Computed values

Crystal	Symmetry	System	Method	Result
trigonal MnSb$_{2}$O$_{6}$	No. 162	-	r²SCAN+U	quadrupole coupling size (Sb) 77.8 MHz; highest NQR line (Sb) 23.3 MHz; field gradient Vzz (O) -10.7 ×10²¹ V/m²; field gradient's asymmetry (O) 0.45; quadrupole coupling size (O) 6.59 MHz; highest NQR line (O) 1.91 MHz
tetragonal barium tin nitride BaSnN$_{2}$	No. 122	-	GGA-PBEsol	mean electron effective mass 0.28 electron masses
(321)-oriented cubic samarium thallium telluride Sm$_{2}$TlTe surface	No. 225	-	r²SCAN	surface energy 0.5 J/m²
Co6GaAl5	Cmmm	(021) surface, ending in half a plane of Ga over Co	r²SCAN	outer atoms move out from slab middle (Ga) -0.06 Å